According to DFT-r2SCAN, Li3Mn8Ga5 [Pm-3m] has a volume per atom of 14.5 Å3/atom.
According to DFT-r2SCAN, Mg₃HfNi₄ [P4/mmm] has a volume per atom of 14.5 Å3/atom.